DFT results

Within r²SCAN+rVV10, a TiO₂(112) (I4₁/amd)/cubic SrTiO₃(100) junction is found to have a work of separation of 1.53 J/m², a minimum atom–atom distance between film and substrate of 1.84 Å and an interface dipole potential of 1.26 eV.

Within r²SCAN+rVV10, a rhombohedral RbTmO₂(0001)/cubic KBr(110) junction is found to have a work of separation of 0.142 J/m², a minimum atom–atom distance between film and substrate of 3.50 Å and an interface dipole potential of -0.451 eV.

a tetragonal TiAlN₂(001) [rock salt (100)]/cubic ScAuSn(100) junction was studied in r²SCAN+rVV10 (remark: this method failed a lab check: work of separation), where its work of separation equals 1.71 J/m².

a fcc Cu(110)/tetragonal XeIF₇(112) junction, fit 4 was studied in r²SCAN+rVV10 (remark: this method failed a lab check: work of separation), where its work of separation equals 2.24 J/m².

an orthorhombic NiGe(001)/cubic YH₂(110) junction was studied in r²SCAN+rVV10, where its work of separation equals 1.67 J/m², its minimum atom–atom distance between film and substrate equals 1.84 Å and its work function difference (NiGe minus YH₂) equals 2.77 eV.

Within r²SCAN+rVV10, a trigonal La₂O₂Se(0001)/trigonal TiS₂(0001) junction is found to have a work of separation of 0.427 J/m², a minimum atom–atom distance between film and substrate of 3.04 Å and an interface dipole potential of -1.44 eV.

Within r²SCAN+rVV10, a sillenite Bi₁₂GeO₂₀(110)/orthorhombic TlI(010) junction is found to have a work of separation of 0.36 J/m², a minimum atom–atom distance between film and substrate of 2.62 Å and an interface dipole potential of -0.50 eV.

F-43m ZnS(110) on R-3m Bi2Te3(0001) was studied in r²SCAN+rVV10, where its work of separation equals 0.26 J/m², its minimum atom–atom distance between film and substrate equals 3.21 Å and its interface dipole potential equals 0.35 eV.

P4/mmm SrNb4O6(001) on P63/mmc BaAgP(10-10) was studied in r²SCAN+rVV10 (remark: this method failed a lab check: work of separation), where its work of separation equals 0.700 J/m².

Within r²SCAN+rVV10, an orthorhombic Nb₅B₆(010)/hexagonal MgTe(101̄0) junction (remark: this method failed a lab check: work of separation) is found to have a work of separation of 1.48 J/m².